DFT results

r2SCAN+rVV10 predicts that Ca$_2$ZrO$_4$ (Pbam, No. 55) has a volume of 13.1 Å³ per atom.
r2SCAN+rVV10 gives La7IrI12 (R-3) a volume of 41.1 Å³ per atom.
HSE06 gives Sr$_2$WTiO$_6$ (C2/m, No. 12) (-0.8% uniaxial strain along [100]) a volume of 12.1 Å³ per atom.
HSE06 predicts that Hf$_3$TiCN$_3$ (Pm$\bar{3}$m, No. 221) has a volume of 11.3 Å³ per atom.
SevenNet-l3i5 (machine-learned potential) predicts that K$_6$AsBi (P$\bar{6}$m2, No. 187) (+1% biaxial strain in the (10-10) plane) has a volume of 43.4 Å³ per atom.
PET-OMat-S (machine-learned potential) predicts that MgSc4PtCu2 (R-3m) has a volume of 18.7 Å³ per atom.
r2SCAN predicts that Ca2Pd4SiGeAs2 (Amm2) has a volume of 18.4 Å³ per atom.
r2SCAN gives Ti$_2$VOs$_3$ (P$\bar{3}$m1, No. 164) a volume of 14.2 Å³ per atom.
r2SCAN predicts that BaPt$_5$In$_2$ (Pnma, No. 62) has a volume of 20.6 Å³ per atom.
MACE-MPA-0 (machine-learned potential) predicts that LaZrNi$_2$Ge$_2$ (P$\bar{3}$m1, No. 164) has a volume of 18.7 Å³ per atom.
HSE03 gives Hf$_3$ZrPd$_2$ (P4mm, No. 99) a volume of 19.6 Å³ per atom.
SevenNet-l3i5 (machine-learned potential) gives Zr2Mo2CrC5 (R3m) (-2% uniaxial strain along [0001]) a volume of 11.0 Å³ per atom.
r2SCAN+U predicts that Ca2TiWO6 (P21/c) has a volume of 11.6 Å³ per atom.
r2SCAN predicts that Hf$_2$ZnSi$_2$ (C2/m, No. 12) has a volume of 16.3 Å³ per atom.
r2SCAN predicts that Ca2C2H (C2/c) has a volume of 17.2 Å³ per atom.
r2SCAN predicts that Ca$_3$Pt$_3$Si (C2/m, No. 12) has a volume of 21.6 Å³ per atom.